Simulation summary

Tl2SrPuCl8 (P-1, no. 2) by r2SCAN+U => mean Bader charge (Tl) 0.78 e, mean Bader charge (Sr) 1.66 e, mean Bader charge (Pu) 2.30 e, mean Bader charge (Cl) -0.69 e
In4AlBi4Sb (P1) by HSE06 (remark: doubtful: it includes the strain energy of another functional's geometry) => formation energy -0.1 eV/atom
Hf2NbZn2 (C2/m, no. 12) by r2SCAN => states at the Fermi level 0.68 per eV per atom
Zn2Ga (I4/mmm, no. 139) by r2SCAN (remark: elastically unstable) => elastic constant (C11) 60.5 GPa, elastic constant (C12) 79.8 GPa, elastic constant (C13) 37.3 GPa, elastic constant (C33) 287 GPa, elastic constant (C44) 48.5 GPa, elastic constant (C66) 13.4 GPa